Computed values

Sn5In2Mg (Imm2); r2SCAN meta-GGA; plasma frequency 7.30 eV; rms Fermi velocity 10.4 ×10⁵ m/s; resistivity times mean free path 10.2 ×10⁻¹⁶ Ω m²; lowest plasma frequency 7.25 eV; highest plasma frequency 7.36 eV; resistivity times mean free path along best axis 9.96 ×10⁻¹⁶ Ω m²
Zn4La3Ge4 (Immm); r2SCAN meta-GGA; plasma frequency 2.98 eV; rms Fermi velocity 4.73 ×10⁵ m/s; resistivity times mean free path 27.8 ×10⁻¹⁶ Ω m²; lowest plasma frequency 2.87 eV; highest plasma frequency 3.06 eV; resistivity times mean free path along best axis 26.9 ×10⁻¹⁶ Ω m²
Zn3Pd13 (Amm2); r2SCAN meta-GGA; plasma frequency 4.26 eV; rms Fermi velocity 3.31 ×10⁵ m/s; resistivity times mean free path 10.6 ×10⁻¹⁶ Ω m²; lowest plasma frequency 4.16 eV; highest plasma frequency 4.45 eV; resistivity times mean free path along best axis 9.56 ×10⁻¹⁶ Ω m²
FeMo2W8 (C2/m); r2SCAN meta-GGA; plasma frequency 3.49 eV; rms Fermi velocity 4.18 ×10⁵ m/s; resistivity times mean free path 18.7 ×10⁻¹⁶ Ω m²; lowest plasma frequency 3.09 eV; highest plasma frequency 3.81 eV; resistivity times mean free path along best axis 16.4 ×10⁻¹⁶ Ω m²
AgYbGe (P-62m); r2SCAN meta-GGA; plasma frequency 2.82 eV; rms Fermi velocity 1.74 ×10⁵ m/s; resistivity times mean free path 17.8 ×10⁻¹⁶ Ω m²; lowest plasma frequency 2.46 eV; highest plasma frequency 3.42 eV; resistivity times mean free path along best axis 12.5 ×10⁻¹⁶ Ω m²
Ni12Sn3Bi (P4/mmm); r2SCAN meta-GGA; plasma frequency 2.14 eV; rms Fermi velocity 3.01 ×10⁵ m/s; resistivity times mean free path 33.8 ×10⁻¹⁶ Ω m²; lowest plasma frequency 1.81 eV; highest plasma frequency 2.28 eV; resistivity times mean free path along best axis 29.1 ×10⁻¹⁶ Ω m²
Ga2Cu2PdNiHf2 (P-4m2); r2SCAN meta-GGA; plasma frequency 3.77 eV; rms Fermi velocity 4.99 ×10⁵ m/s; resistivity times mean free path 17.9 ×10⁻¹⁶ Ω m²; lowest plasma frequency 3.60 eV; highest plasma frequency 3.85 eV; resistivity times mean free path along best axis 17.1 ×10⁻¹⁶ Ω m²
AlNi6W (P4/mmm); r2SCAN meta-GGA; plasma frequency 2.70 eV; rms Fermi velocity 1.94 ×10⁵ m/s; resistivity times mean free path 15.7 ×10⁻¹⁶ Ω m²; lowest plasma frequency 2.14 eV; highest plasma frequency 2.95 eV; resistivity times mean free path along best axis 12.5 ×10⁻¹⁶ Ω m²
GaPdIrSc (F-43m); r2SCAN meta-GGA; plasma frequency 5.50 eV; rms Fermi velocity 5.96 ×10⁵ m/s; resistivity times mean free path 9.87 ×10⁻¹⁶ Ω m²
SnAu2CaGe (P4/nmm); r2SCAN meta-GGA; plasma frequency 5.52 eV; rms Fermi velocity 8.64 ×10⁵ m/s; resistivity times mean free path 14.4 ×10⁻¹⁶ Ω m²; lowest plasma frequency 5.42 eV; highest plasma frequency 5.72 eV; resistivity times mean free path along best axis 14.3 ×10⁻¹⁶ Ω m²
PdMg2Sc (F-43m); r2SCAN meta-GGA; plasma frequency 4.38 eV; rms Fermi velocity 4.34 ×10⁵ m/s; resistivity times mean free path 11.7 ×10⁻¹⁶ Ω m²
Bi2Y2Sr2P (I4/mmm); r2SCAN+rVV10; plasma frequency 2.39 eV; rms Fermi velocity 3.40 ×10⁵ m/s; resistivity times mean free path 33.0 ×10⁻¹⁶ Ω m²; lowest plasma frequency 0.98 eV; highest plasma frequency 2.84 eV; resistivity times mean free path along best axis 23.8 ×10⁻¹⁶ Ω m²
Ru2Ga (I4/mmm); r2SCAN meta-GGA; plasma frequency 4.80 eV; rms Fermi velocity 4.35 ×10⁵ m/s; resistivity times mean free path 10.1 ×10⁻¹⁶ Ω m²; lowest plasma frequency 4.19 eV; highest plasma frequency 5.07 eV; resistivity times mean free path along best axis 8.99 ×10⁻¹⁶ Ω m²
SrScMg2In4 (R-3m); r2SCAN meta-GGA; plasma frequency 3.51 eV; rms Fermi velocity 5.54 ×10⁵ m/s; resistivity times mean free path 23.4 ×10⁻¹⁶ Ω m²; lowest plasma frequency 3.06 eV; highest plasma frequency 3.72 eV; resistivity times mean free path along best axis 21.2 ×10⁻¹⁶ Ω m²
AlPt7Ca2P3 (I-4m2); r2SCAN meta-GGA; plasma frequency 2.45 eV; rms Fermi velocity 3.52 ×10⁵ m/s; resistivity times mean free path 30.9 ×10⁻¹⁶ Ω m²; lowest plasma frequency 0.94 eV; highest plasma frequency 2.92 eV; resistivity times mean free path along best axis 21.8 ×10⁻¹⁶ Ω m²
Ga2NiHf (I4mm); r2SCAN meta-GGA; plasma frequency 1.60 eV; rms Fermi velocity 2.05 ×10⁵ m/s; resistivity times mean free path 42.9 ×10⁻¹⁶ Ω m²; lowest plasma frequency 1.58 eV; highest plasma frequency 1.63 eV; resistivity times mean free path along best axis 41.0 ×10⁻¹⁶ Ω m²
AgCu3 (C2/c); r2SCAN meta-GGA; plasma frequency 8.37 eV; rms Fermi velocity 11.2 ×10⁵ m/s; resistivity times mean free path 8.09 ×10⁻¹⁶ Ω m²; lowest plasma frequency 8.12 eV; highest plasma frequency 8.77 eV; resistivity times mean free path along best axis 7.31 ×10⁻¹⁶ Ω m²
La8SbP3Te4 (R-3m); r2SCAN+rVV10; plasma frequency 2.87 eV; rms Fermi velocity 5.04 ×10⁵ m/s; resistivity times mean free path 31.9 ×10⁻¹⁶ Ω m²; lowest plasma frequency 2.34 eV; highest plasma frequency 3.10 eV; resistivity times mean free path along best axis 27.7 ×10⁻¹⁶ Ω m²
SnAlGa (F-43m); r2SCAN meta-GGA; plasma frequency 2.33 eV; rms Fermi velocity 5.89 ×10⁵ m/s; resistivity times mean free path 64.8 ×10⁻¹⁶ Ω m²
Y2AgTe (Cmcm); r2SCAN+rVV10; plasma frequency 2.74 eV; rms Fermi velocity 3.77 ×10⁵ m/s; resistivity times mean free path 25.8 ×10⁻¹⁶ Ω m²; lowest plasma frequency 1.63 eV; highest plasma frequency 3.51 eV; resistivity times mean free path along best axis 16.2 ×10⁻¹⁶ Ω m²
AlNiMnTi (F-43m); r2SCAN meta-GGA; plasma frequency 0.47 eV; rms Fermi velocity 1.82 ×10⁵ m/s; resistivity times mean free path 424 ×10⁻¹⁶ Ω m²
La2AgSi (Amm2); r2SCAN meta-GGA; plasma frequency 2.17 eV; rms Fermi velocity 2.87 ×10⁵ m/s; resistivity times mean free path 34.4 ×10⁻¹⁶ Ω m²; lowest plasma frequency 1.83 eV; highest plasma frequency 2.36 eV; resistivity times mean free path along best axis 28.8 ×10⁻¹⁶ Ω m²
Bi3Sn2In2 (Cmmm); r2SCAN+rVV10; plasma frequency 7.78 eV; rms Fermi velocity 11.5 ×10⁵ m/s; resistivity times mean free path 9.91 ×10⁻¹⁶ Ω m²; lowest plasma frequency 7.50 eV; highest plasma frequency 8.19 eV; resistivity times mean free path along best axis 9.25 ×10⁻¹⁶ Ω m²
RhIrPt (I4mm); r2SCAN meta-GGA; plasma frequency 8.02 eV; rms Fermi velocity 5.20 ×10⁵ m/s; resistivity times mean free path 4.24 ×10⁻¹⁶ Ω m²; lowest plasma frequency 7.47 eV; highest plasma frequency 8.28 eV; resistivity times mean free path along best axis 3.91 ×10⁻¹⁶ Ω m²
Ba4NS (C2/m); r2SCAN+rVV10; plasma frequency 1.83 eV; rms Fermi velocity 2.63 ×10⁵ m/s; resistivity times mean free path 42.3 ×10⁻¹⁶ Ω m²; lowest plasma frequency 1.03 eV; highest plasma frequency 2.46 eV; resistivity times mean free path along best axis 24.1 ×10⁻¹⁶ Ω m²
CaLaIn (P63/mmc); r2SCAN meta-GGA; plasma frequency 1.02 eV; rms Fermi velocity 2.98 ×10⁵ m/s; resistivity times mean free path 152 ×10⁻¹⁶ Ω m²; lowest plasma frequency 0.76 eV; highest plasma frequency 1.41 eV; resistivity times mean free path along best axis 83.6 ×10⁻¹⁶ Ω m²
Co4ZnGa5 (P4/mmm); r2SCAN meta-GGA; plasma frequency 3.80 eV; rms Fermi velocity 5.05 ×10⁵ m/s; resistivity times mean free path 18.0 ×10⁻¹⁶ Ω m²; lowest plasma frequency 2.13 eV; highest plasma frequency 4.40 eV; resistivity times mean free path along best axis 13.7 ×10⁻¹⁶ Ω m²
Ta3Al3C (Fd-3m); r2SCAN meta-GGA; plasma frequency 2.87 eV; rms Fermi velocity 3.33 ×10⁵ m/s; resistivity times mean free path 20.8 ×10⁻¹⁶ Ω m²
LaPt2Al3 (P6/mmm); r2SCAN meta-GGA; plasma frequency 5.58 eV; rms Fermi velocity 6.76 ×10⁵ m/s; resistivity times mean free path 12.0 ×10⁻¹⁶ Ω m²; lowest plasma frequency 5.49 eV; highest plasma frequency 5.75 eV; resistivity times mean free path along best axis 11.5 ×10⁻¹⁶ Ω m²
Al3Zn8Ag2 (P2/m); r2SCAN meta-GGA; plasma frequency 6.36 eV; rms Fermi velocity 10.6 ×10⁵ m/s; resistivity times mean free path 13.7 ×10⁻¹⁶ Ω m²; lowest plasma frequency 5.12 eV; highest plasma frequency 7.08 eV; resistivity times mean free path along best axis 11.4 ×10⁻¹⁶ Ω m²
GaY4PS2 (P2/m); r2SCAN meta-GGA; plasma frequency 2.57 eV; rms Fermi velocity 5.40 ×10⁵ m/s; resistivity times mean free path 41.1 ×10⁻¹⁶ Ω m²; lowest plasma frequency 2.50 eV; highest plasma frequency 2.71 eV; resistivity times mean free path along best axis 39.1 ×10⁻¹⁶ Ω m²
AgMg8Sc2 (P4/mmm); r2SCAN meta-GGA; plasma frequency 4.03 eV; rms Fermi velocity 5.30 ×10⁵ m/s; resistivity times mean free path 17.0 ×10⁻¹⁶ Ω m²; lowest plasma frequency 3.68 eV; highest plasma frequency 4.19 eV; resistivity times mean free path along best axis 15.5 ×10⁻¹⁶ Ω m²